compound	space group	system	method	remark	result
CsLaSiSe4	P21	-	r²SCAN+rVV10	-	5p-projected electron count per Cs site in the occupied bands 6.0; centroid of the occupied Cs 5p PDOS (E_VBM = 0) -7.72 eV; 5d-projected electron count per La site in the occupied bands 1.7; 4f-projected electron count per La site in the occupied bands 0.2; centroid of the occupied La 4f PDOS (E_VBM = 0) -0.99 eV; 3p-projected electron count per Si site in the occupied bands 2.3
Pu2C3-type Th2C3(2 1 1) surface	-	-	r²SCAN	-	surface energy 1.50 J m-2
Sc3Rh5	Cmmm	-	r²SCAN	-	hyperbolic window width 0.00 eV; mean ε2 over 800–2500 nm (interband only, no Drude term) 44
CdGa4P4S	R3m	Mg substituting for Ga (MgGa), 3a site at x = 0, y = 0, z = 0.59, growth conditions giving the lowest defect formation energy	r²SCAN with HSE06 band edges	-	formation energy with the Fermi level at midgap 0.47 eV
OsCl6	P-31m	-	r²SCAN+rVV10	-	on-site magnetic moment m_Os 1.12 μB; on-site magnetic moment m_Cl 0.07 μB
Fe3IBr7	P1	-	r²SCAN+U+rVV10 shifted to the HSE06 gap	-	calculated absorption onset energy minus bandgap 0.06 eV; threshold energy for direct absorption of 10 per micrometer 2.18 eV; α at 589 nm (direct transitions only) 7.1 per μm; maximum theoretical PV efficiency for a 0.5-micrometer-thick absorber (direct absorption only) 25.7 %
LiRhSnO4	Imma	-	r²SCAN shifted to the HSE06 gap	-	index of refraction along a at a wavelength of 589 nm 2.19; index of refraction along b at a wavelength of 589 nm 2.09; nc(589 nm) 2.10
ScGa	Cmmm	-	r²SCAN	-	formation energy -0.65 eV atom⁻¹
Mn2P2S7	C2	-	r²SCAN	-	antiferromagnetic-to-paramagnetic transition temperature 69 K; mean-field estimate of the ordering temperature 161 K; TCW -191 K
glassy Ge–Te–Se (45 at.% Ge, 16 at.% Te and 39 at.% Se)	-	-	r²SCAN+rVV10	a learned potential made the glass; this method failed its lab check; its conductivities tend to be low	thermal conductivity at 100 K from Allen-Feldman theory 0.156 W/m-K; thermal conductivity at 150 K from Allen-Feldman theory 0.166 W/m-K; thermal conductivity at 200 K from Allen-Feldman theory 0.170 W/m-K; thermal conductivity at 250 K from Allen-Feldman theory 0.172 W/m-K; thermal conductivity at 400 K from Allen-Feldman theory 0.174 W/m-K; thermal conductivity at 500 K from Allen-Feldman theory 0.175 W/m-K
Sr3Pd2O6	C2/c	-	r²SCAN	-	average on-site force constant of Sr 117 N/m; average on-site force constant of Pd 457 N/m; average on-site force constant of O 169 N/m
Ag3Zn4In	Pmma	-	r²SCAN	-	volume 16.4 Å^3/atom